First-principles data

When ZnP2 (Pna21) (carriers: holes, per-atom: 0.05) is calculated with r2SCAN, the r2SCAN superconducting transition temperature at a doping of 0.05 holes per atom is 9.2 K, the anisotropic T_c at a doping of 0.05 holes per atom (r2SCAN) is 9.5 K, the r2SCAN electron-phonon coupling constant λ at a doping of 0.05 holes per atom is 0.73 and the r2SCAN ω_ln for hole doping of 0.05 per atom is 22.0 meV.